Within r2SCAN+rVV10, Tl3U2VSe6 [C2/m] is found to have a mean Bader charge (Tl) of 0.55 e, a mean Bader charge (U) of 1.87 e, a mean Bader charge (V) of 1.26 e and a mean Bader charge (Se) of -1.11 e.

BaMg5Al2 [Immm] was studied in r2SCAN, where its mean Bader charge (Ba) equals 1.16 e, its mean Bader charge (Mg) equals 1.06 e and its mean Bader charge (Al) equals -3.23 e.

Within r2SCAN, Y2Zn4Ga3Al [P-4m2] is found to have a mean Bader charge (Y) of 1.65 e, a mean Bader charge (Zn) of -0.60 e, a mean Bader charge (Ga) of -0.63 e and a mean Bader charge (Al) of 0.97 e.

Within r2SCAN, PrRu4As12 [Im-3] is found to have a mean Bader charge (Pr) of 1.73 e, a mean Bader charge (Ru) of -0.07 e and a mean Bader charge (As) of -0.12 e.

V3W6Mo [P-1] was studied in r2SCAN, where its mean Bader charge (V) equals 0.72 e, its mean Bader charge (W) equals -0.36 e and its mean Bader charge (Mo) equals 0.01 e.

Within r2SCAN, Ba2RhZn3Ge4 [P-4m2] is found to have a mean Bader charge (Ba) of 1.23 e, a mean Bader charge (Rh) of -0.64 e, a mean Bader charge (Zn) of 0.06 e and a mean Bader charge (Ge) of -0.51 e.

Within r2SCAN+rVV10, CsCd2InBr8 [P-1] is found to have a mean Bader charge (Cs) of 0.87 e, a mean Bader charge (Cd) of 1.07 e, a mean Bader charge (In) of 1.53 e and a mean Bader charge (Br) of -0.57 e.

ScZrNi2Sn2 [R3m] was studied in r2SCAN, where its mean Bader charge (Sc) equals 1.56 e, its mean Bader charge (Zr) equals 1.57 e, its mean Bader charge (Ni) equals -1.10 e and its mean Bader charge (Sn) equals -0.47 e.

Within r2SCAN+rVV10, C4H10Cu2I2N2 [C2/c] is found to have a mean Bader charge (N) of -1.09 e, a mean Bader charge (H) of 0.10 e, a mean Bader charge (Cu) of 0.41 e, a mean Bader charge (C) of 0.31 e and a mean Bader charge (I) of -0.45 e.

LiMgPdSb [F-43m] was studied in r2SCAN, where its mean Bader charge (Li) equals 0.86 e, its mean Bader charge (Mg) equals 1.58 e, its mean Bader charge (Pd) equals -1.37 e and its mean Bader charge (Sb) equals -1.07 e.

Tl2TiSb2Se6 [C2/m] was studied in r2SCAN+rVV10, where its mean Bader charge (Tl) equals 0.58 e, its mean Bader charge (Ti) equals 1.72 e, its mean Bader charge (Sb) equals 1.07 e and its mean Bader charge (Se) equals -0.83 e.

C5H6N4O [P21] was studied in r2SCAN+rVV10, where its mean Bader charge (C) equals 0.70 e, its mean Bader charge (H) equals 0.31 e, its mean Bader charge (O) equals -0.80 e and its mean Bader charge (N) equals -1.14 e.

Within r2SCAN+rVV10, MgNpBr6 [C2/m] is found to have a mean Bader charge (Mg) of 1.72 e, a mean Bader charge (Np) of 2.15 e and a mean Bader charge (Br) of -0.64 e.

C6H4CsNO3 [P21/c] was studied in r2SCAN+rVV10, where its mean Bader charge (Cs) equals 0.91 e, its mean Bader charge (C) equals 0.59 e, its mean Bader charge (O) equals -1.29 e, its mean Bader charge (N) equals -1.35 e and its mean Bader charge (H) equals 0.20 e.

Within r2SCAN, Ca2RhSn8 [P4/mmm] is found to have a mean Bader charge (Ca) of 1.34 e, a mean Bader charge (Rh) of -0.86 e and a mean Bader charge (Sn) of -0.23 e.

LaCu2Ag [Cmcm] was studied in r2SCAN, where its mean Bader charge (La) equals 1.53 e, its mean Bader charge (Cu) equals -0.41 e and its mean Bader charge (Ag) equals -0.71 e.

Cu2MgSnSe4 [P-42m] was studied in r2SCAN, where its mean Bader charge (Cu) equals 0.43 e, its mean Bader charge (Mg) equals 1.64 e, its mean Bader charge (Sn) equals 1.22 e and its mean Bader charge (Se) equals -0.93 e.

SrIrAl4Si2 [P4/mmm] was studied in r2SCAN, where its mean Bader charge (Sr) equals 1.34 e, its mean Bader charge (Ir) equals -4.88 e, its mean Bader charge (Al) equals 1.87 e and its mean Bader charge (Si) equals -1.96 e.

Within r2SCAN, Ba5Mg4Ag [P4/mmm] is found to have a mean Bader charge (Ba) of 0.95 e, a mean Bader charge (Mg) of -0.87 e and a mean Bader charge (Ag) of -1.23 e.

CaMg2Sn2 [P4/nmm] was studied in r2SCAN, where its mean Bader charge (Ca) equals 1.42 e, its mean Bader charge (Mg) equals 1.47 e and its mean Bader charge (Sn) equals -2.18 e.

Rb2MgGeBr6 [Fm-3m] was studied in r2SCAN+rVV10, where its mean Bader charge (Rb) equals 0.88 e, its mean Bader charge (Mg) equals 1.71 e, its mean Bader charge (Ge) equals 1.06 e and its mean Bader charge (Br) equals -0.76 e.

FePd6Pt3 [P21/m] was studied in r2SCAN, where its mean Bader charge (Fe) equals 0.84 e, its mean Bader charge (Pd) equals -0.05 e and its mean Bader charge (Pt) equals -0.18 e.

Hf4IrCu3 [Pmmm] was studied in r2SCAN, where its mean Bader charge (Hf) equals 1.44 e, its mean Bader charge (Ir) equals -2.20 e and its mean Bader charge (Cu) equals -1.18 e.

Within r2SCAN, La3IrPt2Zn3 [P-62m] is found to have a mean Bader charge (La) of 1.49 e, a mean Bader charge (Ir) of -1.49 e, a mean Bader charge (Pt) of -1.56 e and a mean Bader charge (Zn) of 0.04 e.

Within r2SCAN, LaNiCu2Ga [Imm2] is found to have a mean Bader charge (La) of 1.51 e, a mean Bader charge (Ni) of -0.65 e, a mean Bader charge (Cu) of -0.39 e and a mean Bader charge (Ga) of -0.08 e.

MgZr3Zn4 [I4/mmm] was studied in r2SCAN, where its mean Bader charge (Mg) equals 1.55 e, its mean Bader charge (Zr) equals 1.09 e and its mean Bader charge (Zn) equals -1.21 e.

C2H2Cs2N10 [P212121] was studied in r2SCAN+rVV10, where its mean Bader charge (Cs) equals 0.89 e, its mean Bader charge (C) equals 1.48 e, its mean Bader charge (N) equals -0.57 e and its mean Bader charge (H) equals 0.46 e.

NaAgGeF6 [P-31c] was studied in r2SCAN, where its mean Bader charge (Na) equals 0.91 e, its mean Bader charge (Ag) equals 0.85 e, its mean Bader charge (Ge) equals 2.79 e and its mean Bader charge (F) equals -0.76 e.

Rh4SiAs3 [Pm] was studied in r2SCAN, where its mean Bader charge (Rh) equals -0.27 e, its mean Bader charge (Si) equals 0.83 e and its mean Bader charge (As) equals 0.09 e.

BiMgF6 [P-31c] was studied in r2SCAN, where its mean Bader charge (Bi) equals 2.60 e, its mean Bader charge (Mg) equals 1.80 e and its mean Bader charge (F) equals -0.73 e.

Within r2SCAN, Zr6AsSe2 [Pnnm] is found to have a mean Bader charge (Zr) of 0.83 e, a mean Bader charge (As) of -1.89 e and a mean Bader charge (Se) of -1.55 e.

Cr2NiPt6 [Fmmm] was studied in r2SCAN, where its mean Bader charge (Cr) equals 1.13 e, its mean Bader charge (Ni) equals 0.37 e and its mean Bader charge (Pt) equals -0.44 e.